CoC4O4·4H2O (C2/c)
functional: r2SCAN+U+rVV10
Co 3d PDOS per atom integrated over occupied states: 7.2
band center ε_3d − E_VBM of occupied Co states: -2.67 eV
H 1s PDOS per atom integrated over occupied states: 0.4
band center ε_1s − E_VBM of occupied H states: -8.22 eV
C 2p PDOS per atom integrated over occupied states: 2.2
band center ε_2p − E_VBM of occupied C states: -6.36 eV

LiAc2PuS5 (Cmc21)
functional: r2SCAN
Ac 6d PDOS per atom integrated over occupied states: 1.7
Ac 5f PDOS per atom integrated over occupied states: 0.4
band center ε_5f − E_VBM of occupied Ac states: -2.78 eV
Pu 6d PDOS per atom integrated over occupied states: 2.0
Pu 5f PDOS per atom integrated over occupied states: 5.3
band center ε_5f − E_VBM of occupied Pu states: -0.62 eV

CuC₃NH₄I (P1̄)
functional: r2SCAN+rVV10
C 2p PDOS per atom integrated over occupied states: 2.6
band center ε_2p − E_VBM of occupied C states: -6.27 eV
I 5p PDOS per atom integrated over occupied states: 5.5
band center ε_5p − E_VBM of occupied I states: -2.78 eV

LaLiNa₂I₆ (R3)
functional: r2SCAN+rVV10
La 5d PDOS per atom integrated over occupied states: 1.7
La 4f PDOS per atom integrated over occupied states: 0.2
band center ε_4f − E_VBM of occupied La states: -0.63 eV
I 5p PDOS per atom integrated over occupied states: 5.5
band center ε_5p − E_VBM of occupied I states: -1.04 eV

Rh₃LaBP (Cmcm)
functional: r2SCAN
B 2p PDOS per atom integrated over occupied states: 2.3
band center ε_2p − E_F of occupied B states: -4.81 eV
P 3p PDOS per atom integrated over occupied states: 3.4
band center ε_3p − E_F of occupied P states: -4.99 eV

Pr6Ti2O6S7 (P21/m)
functional: r2SCAN
S 3p PDOS per atom integrated over occupied states: 4.7
band center ε_3p − E_VBM of occupied S states: -1.84 eV

IrNiNa₂O₄ (P2/m)
functional: r2SCAN+U
Ni 3d PDOS per atom integrated over occupied states: 8.2
band center ε_3d − E_VBM of occupied Ni states: -3.61 eV
Ir 5d PDOS per atom integrated over occupied states: 6.8
band center ε_5d − E_VBM of occupied Ir states: -3.36 eV
O 2p PDOS per atom integrated over occupied states: 5.1
band center ε_2p − E_VBM of occupied O states: -4.26 eV

AuRhNiZr (Pmmm)
functional: r2SCAN
Au 5d PDOS per atom integrated over occupied states: 9.5
band center ε_5d − E_F of occupied Au states: -6.05 eV

VNiTe₅ (Cmcm)
functional: r2SCAN+rVV10
Te 5p PDOS per atom integrated over occupied states: 4.2
band center ε_5p − E_F of occupied Te states: -3.24 eV

In₂MoTi₃ (Cmmm)
functional: r2SCAN
Ti 3d PDOS per atom integrated over occupied states: 2.9
band center ε_3d − E_F of occupied Ti states: -1.63 eV
Mo 4d PDOS per atom integrated over occupied states: 5.5
band center ε_4d − E_F of occupied Mo states: -1.98 eV
In 5s PDOS per atom integrated over occupied states: 1.1
band center ε_5s − E_F of occupied In states: -6.45 eV

IrRh₅Zr₆ (Immm)
functional: r2SCAN
Zr 4d PDOS per atom integrated over occupied states: 2.9
band center ε_4d − E_F of occupied Zr states: -3.09 eV
Rh 4d PDOS per atom integrated over occupied states: 8.3
band center ε_4d − E_F of occupied Rh states: -3.20 eV
Ir 5d PDOS per atom integrated over occupied states: 8.0
band center ε_5d − E_F of occupied Ir states: -3.65 eV

ZnAuNi₆N₂ (Fm3̄m)
functional: r2SCAN
N 2p PDOS per atom integrated over occupied states: 4.3
band center ε_2p − E_F of occupied N states: -6.62 eV

LaRhHg (Cmcm)
functional: r2SCAN
Hg 5d PDOS per atom integrated over occupied states: 9.9
band center ε_5d − E_F of occupied Hg states: -7.55 eV

Ba₂BS₆ (P2₁/c)
functional: r2SCAN+rVV10
Ba 5p PDOS per atom integrated over occupied states: 6.0
band center ε_5p − E_VBM of occupied Ba states: -12.20 eV
B 2p PDOS per atom integrated over occupied states: 2.4
S 3p PDOS per atom integrated over occupied states: 4.6
band center ε_3p − E_VBM of occupied S states: -2.64 eV

ThInRbCl₆ (P3̄1c)
functional: r2SCAN+rVV10
Th 5f PDOS per atom integrated over occupied states: 0.6
band center ε_5f − E_VBM of occupied Th states: -2.14 eV
Cl 3p PDOS per atom integrated over occupied states: 5.4
band center ε_3p − E_VBM of occupied Cl states: -2.40 eV

BiSn₄La₃ (I4/mcm)
functional: r2SCAN
La 5d PDOS per atom integrated over occupied states: 2.1
La 4f PDOS per atom integrated over occupied states: 0.2
band center ε_4f − E_F of occupied La states: -1.37 eV
Sn 5s PDOS per atom integrated over occupied states: 1.4
band center ε_5s − E_F of occupied Sn states: -7.48 eV
Sn 5p PDOS per atom integrated over occupied states: 2.6

YCoSb2 (P4/nmm)
functional: r2SCAN
Sb 5p PDOS per atom integrated over occupied states: 3.5
band center ε_5p − E_F of occupied Sb states: -3.44 eV

C14H20AuNS (P-1)
functional: r2SCAN+rVV10
N 2p PDOS per atom integrated over occupied states: 3.0
band center ε_2p − E_VBM of occupied N states: -5.67 eV
H 1s PDOS per atom integrated over occupied states: 0.7
band center ε_1s − E_VBM of occupied H states: -5.60 eV
Au 5d PDOS per atom integrated over occupied states: 9.5
band center ε_5d − E_VBM of occupied Au states: -3.22 eV

Co₆BP (C2)
functional: r2SCAN
Co 3d PDOS per atom integrated over occupied states: 7.8
band center ε_3d − E_F of occupied Co states: -2.68 eV
B 2p PDOS per atom integrated over occupied states: 2.8
band center ε_2p − E_F of occupied B states: -4.70 eV
P 3p PDOS per atom integrated over occupied states: 3.8
band center ε_3p − E_F of occupied P states: -6.19 eV

SnB2O3F2 (P31m)
functional: r2SCAN
Sn 5s PDOS per atom integrated over occupied states: 1.8
band center ε_5s − E_VBM of occupied Sn states: -3.03 eV
Sn 5p PDOS per atom integrated over occupied states: 0.9
band center ε_5p − E_VBM of occupied Sn states: -3.37 eV
B 2p PDOS per atom integrated over occupied states: 1.0
band center ε_2p − E_VBM of occupied B states: -6.64 eV

C₁₆H₁₁Cl₂NOS (P1̄)
functional: r2SCAN+rVV10
C 2p PDOS per atom integrated over occupied states: 2.7
band center ε_2p − E_VBM of occupied C states: -5.14 eV
H 1s PDOS per atom integrated over occupied states: 0.7
band center ε_1s − E_VBM of occupied H states: -6.03 eV
O 2p PDOS per atom integrated over occupied states: 4.7
band center ε_2p − E_VBM of occupied O states: -3.54 eV

Y3PO3 (C2/m)
functional: r2SCAN
Y 4d PDOS per atom integrated over occupied states: 1.4
band center ε_4d − E_VBM of occupied Y states: -4.42 eV
P 3p PDOS per atom integrated over occupied states: 4.2
band center ε_3p − E_VBM of occupied P states: -1.89 eV
O 2p PDOS per atom integrated over occupied states: 4.9
band center ε_2p − E_VBM of occupied O states: -4.72 eV

CrBa₂S₄ (Pnma)
functional: r2SCAN+rVV10
Ba 5p PDOS per atom integrated over occupied states: 6.0
band center ε_5p − E_VBM of occupied Ba states: -12.97 eV
Cr 3d PDOS per atom integrated over occupied states: 4.8
band center ε_3d − E_VBM of occupied Cr states: -2.94 eV
S 3p PDOS per atom integrated over occupied states: 5.0
band center ε_3p − E_VBM of occupied S states: -2.78 eV

GaRu₄Sc₃ (P4/mmm)
functional: r2SCAN
Ga 4p PDOS per atom integrated over occupied states: 2.1
band center ε_4p − E_F of occupied Ga states: -3.33 eV